When monoclinic Lu₃Li₃SeS₅ (space group Cm) is calculated with HSE, the average bond length from S to its 6 closest atoms is 2.701 Å and the average bond length from Se to its 6 closest atoms is 2.768 Å.